According to PBEsol, MgZnC (space group P3m1, no. 156) (3 + 3 superlattice) has a computed band-gap energy of 0.41 eV.
At the HSE06 level, CuIn$_3$Sb$_2$Te$_2$ (space group P$\bar{4}$m2, no. 115) shows a computed band-gap energy of 0.56 eV.